DFT results

Within r2SCAN+rVV10 with HSE06 band edges, BAs (111)A [F-43m] deposited on TiO2 (110) [P42/mnm], coincidence cell 2 is found to have a VBM of BAs relative to TiO2 of 2.96 eV and a CBM of BAs relative to TiO2 of 1.34 eV.
SrCd2Br6 (C2/m) was studied in DFT-PBEsol, where its average volume per atom equals 33 Å³/atom.
ScPdGa (Pnma, #62) was studied in DFT-PBEsol, where its calculated band gap Eg equals 0.0 eV.
Within PET-OMat-S (machine-learned potential), ordered CdS0.25Se0.5Te0.25 (R3m, #160) (keeping the Hg4SSe2Te lattice) is found to have a min. optical phonon freq. at Γ (imag. as negative) of 27.87 cm⁻¹.
Within DFT-r2SCAN, Y3AuZn8 (R3m) is found to have a Drude plasma frequency of 3.20 eV, a Fermi velocity vF (rms) of 3.96 ×10⁵ m/s, a resistivity–mean free path product (ρλ) of 20.3 ×10⁻¹⁶ Ω m², a min. plasma freq. of 2.89 eV, an ωp,max of 3.35 eV and a ρλ along the most favorable axis of 18.2 ×10⁻¹⁶ Ω m².
Within r2SCAN with spin–orbit coupling, Cs2CrCl5 (P4/mmm) is found to have an orbital moment of Cr for a-axis magnetisation of -0.022 μB.
Fe6CN (R-3) was studied in r2SCAN with spin–orbit coupling, where its mL(N) with spins along the c direction equals -0.003 μB and its orbital moment of N for a-axis magnetisation equals -0.003 μB.
Zr4SnSe8 (R-3m, #166) was studied in r2SCAN+rVV10, where its ε″ (interband, 3 eV) equals 7.9 and its ε″ (interband, 5 eV) equals 10.
Ce2Ir3Cu (R-3m, #166) was studied in DFT-r2SCAN, where its N(EF) with SOC equals 1.09 per eV per atom.
C13H10ClN3OS (P-1, #2) was studied in DFT-r2SCAN, where its electronic band gap at the r2SCAN level without SOC equals 2.90 eV.
La2AgAuIn6 (P4mm, #99) (superlattice period 2 + 2) was studied in vdW-DF3-opt1 (remark: doubtful: differences from other cells or methods may come from unequal k-meshes, smearings or other settings), where its density of states N(E) averaged over approximately EF ± 0.4 eV equals 0.353 states/eV per atom.
Within HSE06+D3, InSBr (indium sulfide bromide) (R3m, #160) is found to have a calculated minimum direct band gap of 3.26 eV, a calculated E_gap with SO coupling of 3.03 eV, a density of 4.98 g/cm3 and a signed distance to the hull of all other phases (positive above) of 3 meV per atom.
Ga2Si2O7 (P-1, #2) was studied in DFT-r2SCAN, where its calculated minimum direct band gap equals 4.81 eV.
A La substitutional on Ca (La_{Ca}) in fluorite calcium fluoride was studied in DFT-r2SCAN (remark: the host may rearrange around La_Ca(-1); the host may rearrange around La_Ca(-2); some electrons of La_Ca(-2) may be the host's own; a lower state of La_Ca(-2) may be missing), where its transition level ε(-/2-) measured from the VBM equals 8.13 eV.
MnNbO4 (I-4m2) was studied in DFT-PBEsol (remark: without LO-TO splitting), where its highest Γ-point phonon frequency equals 604 cm⁻¹.
Within DFT-r2SCAN, Mn5Fe3Si16 (P4/mmm, #123) is found to have a density of 4.90 g/cm3, a signed distance to the hull of all other phases (positive above) of 45 meV per atom, an atomization energy per atom of 4.58 eV/atom and a D(EF) of 0.25 per eV per atom.
Within DFT-r2SCAN, LaNiIO6 (P312, #149) (T = 600 K) is found to have a 3rd-order/2nd-order force ratio in percent for thermal displacements with classical statistics of 19, a percentage contribution of four-phonon processes to the scattering of heat-carrying phonons of 8 and a coherence contribution to lattice thermal conductivity in percent of 10.
Within DFT-r2SCAN, LuYO3 (P21/m) is found to have a min. optical phonon freq. at Γ (imag. as negative) of 106.6 cm⁻¹, an average high-frequency dielectric constant of 3.560 and a mean long-wavelength refractive index of 1.887.
Within DFT-r2SCAN, kesterite Ag2ZnGeS4 (I-4, #82) is found to have an αe of 0.400, an electron polaron binding energy Ep of 14 meV, an e⁻ polaron eff. mass of 0.20 m_0, a Fröhlich electron-phonon coupling parameter for holes of 0.865, a stabilisation energy of the hole polaron of 30 meV and an average ħω_LO of 35 meV.
La2NiGa4Sn2 (I4/mmm, #139) was studied in DFT-r2SCAN, where its partial DOS of Sn 5p states at EF per eV and Sn atom equals 0.27.
VAgAu4 (Pmmm) was studied in DFT-r2SCAN, where its N(EF) with SOC equals 0.44 per eV per atom.
Within r2SCAN+rVV10, BaSr4S5 (Immm) is found to have a rate of change of the band gap with pressure of -38.8 meV/GPa, a calculated volume deformation potential of the band gap aV of 2.03 eV, a calculated V(∂Eg^dir/∂V) of 2.15 eV and an incompressibility K of 52.4 GPa.
ScAl3 (100) [Pm-3m] grown on ZnF2 (100) [P42/mnm], coincidence cell 2 was studied in r2SCAN+rVV10 (remark: this method failed a lab check: work of separation), where its work of separation equals 1.77 J/m^2.
Within r2SCAN shifted to the HSE06 gap, CuCdPdO4 (Imma, #74) is found to have a long-wavelength refractive index of 2.51, an optical permittivity ε_opt of 6.28, a n(589 nm) of 2.73, a long-wavelength Δn of 0.129, a birefringence at a wavelength of 589 nm of 0.127 and a direct-transition absorption onset at α = 1 × 10⁴ cm⁻¹ of 2.61 eV.